## Hf2Fe5SiB2 in P4/mbm
r²SCAN results
unit cell volume: 225.2 Å³
number of formula units Z: 2

## Nb2Ru3Sn2 in R3m
MACE-MPA-0 (machine-learned potential) results
unit cell volume (hexagonal axes): 370.1 Å³
number of atoms in the cell: 21
volume per atom: 17.62 Å³

## PbCdSn2Se4 in No. 10
r²SCAN results
unit cell volume (Z = 1): 214.2 Å³

## SiGeC2 in No. 31
HSE06 results
unit cell volume: 92.36 Å³
number of formula units Z: 2
volume per atom: 11.54 Å³

## MgAuB4 in No. 191
mBEEF results
unit cell volume: 58.21 Å³
number of formula units Z: 1

## SnGe3Pb6 in R3m
PBEsol results
unit cell volume (hexagonal axes, 30 atoms): 1041 Å³

## diiron carbide in No. 140
r2SCAN+rVV10 results
unit cell volume (Z = 4): 105.7 Å³
volume per atom: 8.809 Å³

## PbZn2Te3 in No. 44
PET-OMAD-S+D3(BJ) (machine-learned potential) results
unit cell volume: 383.5 Å³
number of formula units Z: 2

## MgHfPdIn in No. 216
PET-MAD-S 1.6 (machine-learned potential) results
unit cell volume (Z = 4): 300.2 Å³
volume per atom: 18.76 Å³

## InAl2GaSb4 in I-4
r²SCAN results
unit cell volume: 490.0 Å³
number of formula units Z: 2

## Sr2ZrPbO6 in No. 225
r²SCAN results
unit cell volume: 585.5 Å³
number of formula units Z: 4

## Mg2PdAu3Zn10 in No. 8
PET-MAD-S 1.6 (machine-learned potential) results
unit cell volume (Z = 2): 507.2 Å³

## PbCd3SnTe5 in Cm
PET-OMat-S (machine-learned potential) results
unit cell volume (20 atoms): 619.9 Å³
volume per atom: 31.00 Å³

## Ag2S3 in Fdd2
r2SCAN+rVV10 results
unit cell volume (Z = 8): 892.8 Å³
volume per atom: 22.32 Å³

## ordered KLi2As0.5Sb0.5 in No. 25
HSE06 results
unit cell volume: 203.4 Å³
number of atoms in the cell: 8

## iron diboride in No. 59
PET-OMat-S (machine-learned potential) results
unit cell volume (Z = 2): 45.54 Å³

## SrTi3O7 in No. 11
rigid-ion Morse (force field) results
unit cell volume: 279.4 Å³
number of atoms in the cell: 22
volume per atom: 12.70 Å³

## LiBeAs in No. 194
PET-OMat-S (machine-learned potential) results
unit cell volume: 94.42 Å³
number of atoms in the cell: 6

## MnVO4 in No. 2
r2SCAN+U results
unit cell volume (Z = 2): 121.8 Å³

## In2Al5P3Sb4 in No. 160
r²SCAN results
unit cell volume (hexagonal axes): 1132 Å³
number of atoms in the cell: 42
volume per atom: 26.96 Å³

## BAlN2 in No. 31
SevenNet-l3i5 (machine-learned potential) results
unit cell volume (8 atoms): 65.16 Å³

## Ba4SiP in P4/mmm
r2SCAN+SOC results
unit cell volume (Z = 1): 240.8 Å³

## Ta6CN5 in No. 155
HSE06 results
unit cell volume (hexagonal axes): 388.1 Å³
number of atoms in the cell: 36

## LaY4 in Cmmm
PBEsol results
unit cell volume (10 atoms): 317.3 Å³
volume per atom: 31.73 Å³